Simulation summary

1. Ga4 O8 Sn1 in C2/m: HSE06 computed minimum vertical gap between the valence and conduction bands 4.08 eV, computed band gap in the presence of spin-orbit coupling 4.05 eV, computed lowest direct bandgap including spin-orbit interaction 4.08 eV
2. Ba3 Nb4 O15 Ti1 in P4bm: HSE06 computed minimum vertical gap between the valence and conduction bands 4.21 eV, computed band gap in the presence of spin-orbit coupling 3.83 eV
3. C18H15CrNO3 in P-1: HSE06 computed minimum vertical gap between the valence and conduction bands 3.98 eV, computed band gap in the presence of spin-orbit coupling 3.98 eV
4. F6 In1 Ti1 in P-1: r²SCAN+U computed minimum vertical gap between the valence and conduction bands 1.89 eV
5. Y2TeS2 in Immm: HSE06 computed minimum vertical gap between the valence and conduction bands 2.84 eV
6. Sb2 Sr3 in P-3m1: r²SCAN+rVV10 computed minimum vertical gap between the valence and conduction bands 1.22 eV, computed band gap in the presence of spin-orbit coupling 0.70 eV
7. Bi8 Ge3 O18 in P1: HSE06 computed minimum vertical gap between the valence and conduction bands 3.29 eV
8. Bi2 Ca4 O9 in P-3c1: HSE06 computed minimum vertical gap between the valence and conduction bands 3.39 eV, D_calc 5.56 g/cm^3, energy above the lowest-energy combination of other phases -34 meV atom⁻¹
9. C12H13N3 in P-1: HSE06 computed minimum vertical gap between the valence and conduction bands 3.19 eV, computed band gap in the presence of spin-orbit coupling 3.19 eV
10. Au1 I6 Li1 in P-1: HSE06 computed minimum vertical gap between the valence and conduction bands 1.44 eV, computed band gap in the presence of spin-orbit coupling 1.22 eV, computed lowest direct bandgap including spin-orbit interaction 1.35 eV
11. SrCa2O3 in P-3m1: HSE06 computed minimum vertical gap between the valence and conduction bands 5.31 eV
12. Ag2 As2 O7 in C2/m: r2SCAN computed minimum vertical gap between the valence and conduction bands 0.70 eV
13. As1 Ge1 P1 Zn1 in Cc: HSE06 computed minimum vertical gap between the valence and conduction bands 1.75 eV
14. Ag1 Ce1 Na1 S3 in P21/m: HSE06 computed minimum vertical gap between the valence and conduction bands 1.78 eV, computed band gap in the presence of spin-orbit coupling 1.56 eV, computed lowest direct bandgap including spin-orbit interaction 1.63 eV
15. GdPS4 in I41/acd: HSE06 computed minimum vertical gap between the valence and conduction bands 3.30 eV
16. hexagonal La2O2S: GW (G0W0@r²SCAN) computed minimum vertical gap between the valence and conduction bands 5.42 eV, quasi-particle pole strength at the valence band top 0.78, quasiparticle renormalization factor Z at the CBM 0.82, computed band gap in the presence of spin-orbit coupling 4.64 eV, computed lowest direct bandgap including spin-orbit interaction 5.39 eV
17. Ba2 Ce1 Ni1 O5 in Cmc21: HSE06 computed minimum vertical gap between the valence and conduction bands 3.03 eV
18. C2H8NO5P in P21/c: HSE06 computed minimum vertical gap between the valence and conduction bands 6.98 eV, computed band gap in the presence of spin-orbit coupling 6.98 eV
19. CrTiO4(SO4) in P1: r2SCAN computed minimum vertical gap between the valence and conduction bands 2.00 eV
20. CoSb2O3Cl2 in P-1: r²SCAN+U+rVV10 computed minimum vertical gap between the valence and conduction bands 3.15 eV, computed band gap in the presence of spin-orbit coupling 3.12 eV
21. Al1 Cs1 Te2 in C2/c: r²SCAN+rVV10 computed minimum vertical gap between the valence and conduction bands 2.69 eV, computed band gap in the presence of spin-orbit coupling 2.37 eV
22. Ba3 Mg1 O9 U2 in P-3m1: HSE06 computed minimum vertical gap between the valence and conduction bands 3.81 eV
23. Cd1 In4 Sb4 Se1 in R3m: HSE06 computed minimum vertical gap between the valence and conduction bands 0.27 eV, computed band gap in the presence of spin-orbit coupling 0.00 eV, D_calc 5.56 g/cm^3, energy above the lowest-energy combination of other phases 19 meV atom⁻¹
24. Pr4NS3Cl3 in P63mc: HSE06 (remark: 4f levels left out) computed minimum vertical gap between the valence and conduction bands 4.00 eV
25. As1 La3 O7 in Cmcm: HSE06 computed minimum vertical gap between the valence and conduction bands 4.20 eV, computed band gap in the presence of spin-orbit coupling 4.09 eV
26. At1 Br2 Sb1 in C2/m: HSE06 computed minimum vertical gap between the valence and conduction bands 2.20 eV, computed band gap in the presence of spin-orbit coupling 1.75 eV, computed lowest direct bandgap including spin-orbit interaction 1.81 eV
27. Cu5 F14 Sr2 in C2/c: r²SCAN+U computed minimum vertical gap between the valence and conduction bands 2.87 eV
28. K3YV2O8 in P-3m1: HSE06 computed minimum vertical gap between the valence and conduction bands 5.10 eV, computed band gap in the presence of spin-orbit coupling 4.97 eV
29. InSb3Se6 in P21/m: HSE06 computed minimum vertical gap between the valence and conduction bands 0.64 eV, computed band gap in the presence of spin-orbit coupling 0.60 eV, computed lowest direct bandgap including spin-orbit interaction 0.60 eV
30. C10H11N3O4 in P-1: HSE06 computed minimum vertical gap between the valence and conduction bands 3.98 eV, computed band gap in the presence of spin-orbit coupling 3.91 eV
31. CoZr2S4 in Cm: HSE06 computed minimum vertical gap between the valence and conduction bands 0.99 eV
32. Ho2 O12 W3 in R-3c: HSE06 (remark: 4f levels left out) computed minimum vertical gap between the valence and conduction bands 6.23 eV, computed band gap in the presence of spin-orbit coupling 6.13 eV